Computed values

Mn3RuSi4Y2 (P-4m2, tetragonal); PBEsol; cell volume V 154.7 Å³; number of formula units Z 1